First-principles data

tetragonal Ti4NbMoNi2 [P4/mmm]; DFT-r2SCAN; unit cell volume (8 atoms): 119.3 Å³